| Compound | Symmetry | Functional | Remark | Total magnetic moment [μB/formula unit] |
|---|---|---|---|---|
| monoclinic WSrN3 | #14 | HSE06 | - | 0.00 |
| trigonal CdMnPI | #156 | PBE | another spin order may be lower | 3.97 |
| RuCo2NiIrAl5 | Amm2 | HSE06 | another spin order may be lower | 1.25 |
| ZrNI | R-3m | r²SCAN+rVV10 | - | 0.00 |
| matteuccite (NaHSO4·H2O) | - | r²SCAN+rVV10 | - | 0.00 |
| monoclinic InNa2Gd3S6 | #12 | PBEsol | another spin order may be lower | 21.0 |
| orthorhombic PdPr2O4 | #64 | r²SCAN | 4f moments left out | 0.00 |
| La2PdAg2Bi4 | P4mm | r²SCAN+rVV10 | - | 0.00 |
| orthorhombic Sn3Pd2Co6Sb | #25 | PBEsol+SOC | another spin order may be lower | 4.74 |
| NaRh2Al | Fm-3m | r²SCAN | - | 0.00 |
| CsLi4GaO4 | C2221 | PBE | - | 0.00 |
| tetragonal Co2Ge | #129 | r²SCAN | - | 2.5 |
| cubic VSrO3 | - | r²SCAN | - | 1.00 |
| tetragonal Co4NbSc3 | #139 | r²SCAN | - | 2.36 |
| rhombohedral NpSc3Tl4Te8 | #166 | r²SCAN+rVV10 | - | 0.00 |
| monoclinic FeCuLiF6 | #7 | r²SCAN | the magnetic order is undecided | 4.00 |
| HfMnAuRh | F-43m | LDA | another spin order may be lower | 4.06 |
| orthorhombic NiAg2MgF7 | #74 | r²SCAN | - | 0.00 |
| VPt2S3Se3 | P3m1 | r²SCAN | another spin order may be lower | 1.14 |
| NiTiO3 | R3c | PBE | not the ground state | 2.0 |
| Na8Cu5O10 | Cm | r²SCAN | - | 0.00 |
| TlTaO3 | Pm-3m | r²SCAN+rVV10 | - | 0.00 |
| cubic CoIrMn6N2 | #225 | PBE+rVV10L | another spin order may be lower | 9.38 |
| monoclinic Zr2VSe2S4 | #12 | rVV10 | another spin order may be lower | 1.03 |